{"compound": "Tl7Mn2F11", "space_group": "Amm2, no. 38", "method": "r2SCAN+U", "maximum on-site magnetic moment [Bohr magnetons]": 4.23, "μ_0M_s [T]": 0.00, "energetic preference for ferromagnetism over the lowest-lying alternative ordering [meV per magnetic atom]": -13.3}
{"compound": "Mg2Cu3Al", "space_group": "R-3m, no. 166", "method": "r2SCAN", "ρ [g/cm^3]": 5.02, "energy relative to competing phases [meV atom⁻¹]": -29, "energy of cohesion [eV atom⁻¹]": 3.35, "D(E_F) [per eV per atom]": 0.27}
{"compound": "Li5Nd3C2", "space_group": "P4/mmm, no. 123", "method": "PBEsol", "energy to promote an f electron to empty band states (Hubbard-I limit) [eV]": 4.8}
{"compound": "V2CrB6", "space_group": "P6/mmm", "system": "wavelength: 633, thickness: 10", "method": "PBEsol, from the optical spectrum", "intraband plasma frequency [eV]": 3.99}